DFT results

* In1 Si1 Te3 (space group R-3): HSE06+D3 total spin moment 0.00 μB/formula unit
* Ra2Mg16In (space group R3m): r2SCAN meta-GGA total magnetic moment 0.00 μB per formula unit
* Ce1 Ga2 Ru1 (space group P2_1/m): r2SCAN meta-GGA total magnetic moment 0.00 μB/formula unit
* Ni4 Sm1 Sn2 (space group I4/mcm): r2SCAN meta-GGA (remark: 4f moments left out) magnetic moment 0.00 μB per formula unit
* Sr2V3O8 (space group C2/m): r2SCAN+U magnetic moment 3.00 μB/formula unit
* O14 P5 Sc1 (space group Pnma): r2SCAN meta-GGA total magnetic moment per formula unit 0.00 μB
* Fe3 Mn1 (space group Pm-3m): DFT-LDA (remark: doubtful) total spin moment 2.67 μB/formula unit
* Au2 Cs1 Cu1 S2 (space group C2/m): HSE06 hybrid DFT net moment per formula unit 0.00 μB
* N17 Ti16 (space group P-6m2): r2SCAN meta-GGA total magnetic moment 0.00 μB/formula unit
* Br7 Cr3 S1 (space group P3m1): r2SCAN+rVV10 net moment 9.00 μB/formula unit
* MnCrB2 (space group Amm2): r2SCAN+SOC (remark: other calculations of this phase find no net moment) total magnetic moment 2.85 μB per formula unit
* Ti2VSSe5 (space group P3m1): r2SCAN+D3(BJ) (remark: another spin order may be lower) total magnetic moment per formula unit 1.07 μB
* K3Ag2FeCl9 (space group C2/m): r2SCAN+U+rVV10 magnetic moment per formula unit 4.00 μB
* Ga2 Ni2 O5 (space group I2_12_12_1): r2SCAN+U (remark: the magnetic order is undecided) net magnetic moment 0.00 μB per formula unit
* B20 MnSi (space group P213): GGA-PBEsol magnetic moment 0.90 μB per formula unit
* CuSnTeO6 (space group C2/c): r2SCAN meta-GGA magnetic moment 0.00 μB per formula unit